First-principles data

Al5Pt3Ti (space group Imm2, no. 44) (+1% axial strain in the [100] direction) was studied in LAK, where its theoretical band gap equals 0.00 eV.
Within r²SCAN, YAg3P2S8 (space group C2/c) is found to have a field gradient Vzz (Y) of 4.89 ×10²¹ V/m², a field gradient's asymmetry (Y) of 0.67, a field gradient Vzz (P) of 1.35 ×10²¹ V/m² and a field gradient's asymmetry (P) of 0.44.
Within r²SCAN, AlMg3Pt2 (space group Fd-3m, no. 227) (remark: without LO-TO splitting) is found to have a highest zone-center phonon of 350 cm-1.
Within r²SCAN, Mo2PdNiSi2 (space group F-43m) is found to have a theoretical band gap of 0.00 eV.
Within N12, Si_{Ga} (next to 1 As and 3 P) in As3Ga2In4P3 (space group Pm, no. 6) (substituted fraction x = 1/4) is found to have a theoretical gap between filled and empty levels of 0.000 eV.
Holes in LaP5 (space group P21/m) was studied in r²SCAN + SOC (remark: The undoped crystal's own electrons and holes change the coefficient by 10 μV/K or more up to 10¹⁸ per cm³ at 300 K, up to 10¹⁹ at 600 K and up to 10²⁰ at 900 K, and the second set's often at heavier doping and lower temperature too. Those values, of which some even have their sign reversed, hang on the gap, and on giving electrons and holes the same relaxation time. r2SCAN usually makes a gap too narrow. HSE06 gives these bands a gap of 0.61 eV), where its Seebeck coefficient at 300 K (doping 1e+18 per cm³) equals 488 μV/K, its Seebeck coefficient at 300 K (doping 1e+19 per cm³) equals 305 μV/K, its Seebeck coefficient at 300 K (doping 1e+20 per cm³) equals 140 μV/K and its Seebeck coefficient at 300 K (doping 1e+21 per cm³) equals 38 μV/K.
Within PET-OMat-S (machine-learned potential), Li6AsBi (space group P-6m2) is found to have an elastic constant C44 of 16.45 GPa, a Poisson's ratio (Hill average) of 0.175, a longitudinal speed of sound in a polycrystal of 4.085 km/s, a transverse speed of sound in a polycrystal of 2.565 km/s and an elastic Debye temperature of 317.1 K.
a bct indium (101)/cubic LaMg (110) stack, fit 4 was studied in r²SCAN+rVV10, where its work of separation equals 1.81 J/m², its shortest distance across equals 2.92 Å and its contact potential equals 0.621 eV.
Within r²SCAN, Ba2WO3F4 (space group Cc) is found to have a nearest neighbours (W–O) of 1.75 Å, a nearest neighbours (W–F) of 2.06 Å and a nearest neighbours (Ba–F) of 2.61 Å.
Within r²SCAN, Co2RuSc4Sn (space group R-3m, no. 166) is found to have a bulk modulus of 100 GPa.
Within r²SCAN, CuS4Sb2 (space group Fd-3m, no. 227) is found to have a bulk modulus of 72 GPa.
V3O3(PO4) (space group R3m) was studied in r²SCAN+U, where its gap slope with pressure equals -0.9 meV/GPa, its theoretical gap slope with log volume equals 0.13 eV, its theoretical least direct gap slope with log volume equals 1.62 eV, its log moment slope with log volume equals 0.16 and its hydrostatic bulk modulus equals 152 GPa.
LaRbS4Ti (space group P21/m, no. 11) was studied in r²SCAN+rVV10, where its theoretical band gap equals 2.48 eV.
HfIr2Mn (space group P4/mmm, no. 123) was studied in r²SCAN (remark: metallic, and in good metals electrons carry most of the heat), where its bulk over shear modulus equals 2.17, its longitudinal sound speed equals 4.65 km/s, its transverse sound speed equals 2.48 km/s, its mean sound speed equals 2.78 km/s, its Debye temperature equals 331 K and its minimum lattice thermal conductivity equals 0.86 W/(m K).
GaZr4Se8 (space group R-3m) was studied in r²SCAN+rVV10, where its bulk modulus equals 28 GPa.
In3O7Ta (space group C2221, no. 20) was studied in HSE06, where its magnetic moment equals 0.00 μB/atom.
Within r²SCAN, Pt9TiZn2 (space group P4/mmm, no. 123) is found to have a permittivity at 633 nm (ε1) of 3.9 and a permittivity at 633 nm (ε2) of 47.
Y4CuAu3 (space group Pmm2) was studied in r²SCAN, where its width of hyperbolic range equals 0.00 eV and its mean interband ε2 from 800 to 2500 nm equals 42.
Within r²SCAN+rVV10 with HSE06 band edges, Pr_{Cd} in hexagonal Br3CdCs (at the allowed chemical potentials that minimize its formation energy) is found to have a formation energy with Fermi level in mid gap of 0.17 eV.
CuMn3Ni7Pt (space group Pmmm, no. 47) was studied in AM05 (remark: doubtful: it includes the strain energy of another functional's geometry), where its formation energy equals -0.10 eV/atom.
Within r²SCAN+rVV10, S2Se4W3 (space group P3m1, no. 156) (+1.5% axial strain in the [11-20] direction) is found to have an energy relative to the unstrained cell of 2.742 meV/atom and a uniaxial stress, positive in tension of 2.871 GPa.
Cs3Dy2S6Y (space group C2/m, no. 12) was studied in r²SCAN+rVV10, where its mean Bader charge (Cs) equals 0.79 e, its mean Bader charge (Dy) equals 1.97 e, its mean Bader charge (Y) equals 2.04 e and its mean Bader charge (S) equals -1.39 e.
La3AuO6 (space group P2/m) was studied in r²SCAN, where its mean on site force constant (La) equals 191 N/m, its mean on site force constant (Au) equals 456 N/m and its mean on site force constant (O) equals 153 N/m.
Br4FNp (space group I4/m, no. 87) was studied in r²SCAN+rVV10, where its electrons per atom (filled shells, Np 6d) equals 1.7, its band centre from the valence band top (filled shells, Np 6d) equals -2.62 eV, its electrons per atom (filled shells, Np 5f) equals 3.8, its band centre from the valence band top (filled shells, Np 5f) equals -0.91 eV, its electrons per atom (filled shells, Br 4p) equals 5.1 and its band centre from the valence band top (filled shells, Br 4p) equals -1.43 eV.